Simulation summary

NiSO4 (Cmcm); PBE+U; net magnetic moment: 0.00 μB/formula unit
orthorhombic CaAlB3 (Pnma); DFT-PBE; magnetic moment per formula unit: 0.00 μB
orthorhombic Ba2Pd (Pnma); DFT-r2SCAN; magnetic moment: 0.00 μB/formula unit
HgCdAs2P2 (Pc); r2SCAN+rVV10; magnetic moment: 0.00 μB per formula unit